Simulation summary

crystal; space group; functional; result
TiSi7C8; P3m1; GFN1-xTB (tight binding); "cell volume V 180.5 Å³; number of atoms in the cell 16"
half-Heusler ZrNiBi; -; r2SCAN; "cell volume (12 atoms) 243.0 Å³; volume per atom 20.25 Å³"
alpha-Zr; P6_3/mmc; PBEsol; "unit cell volume (2 atoms) 44.74 Å³; volume per atom 22.37 Å³"
W2P3; C2/m; PBEsol; "conventional cell volume 303.1 Å³; number of formula units Z 4; volume per atom 15.15 Å³"
ThGeO; Pmmm; r2SCAN; "unit cell volume 223.1 Å³; number of formula units Z 4; volume per atom 18.59 Å³"
SnSi7; R3m; PBEsol; "unit-cell volume (hexagonal axes) 518.8 Å³; number of formula units Z 3"
Cd2Zn4STe2Se3; Cm; Stillinger-Weber (force field); "unit-cell volume (24 atoms) 619.4 Å³; volume per atom 25.81 Å³"
LaIrAs; I4_1md; r2SCAN; "unit-cell volume 265.9 Å³; number of atoms in the cell 12"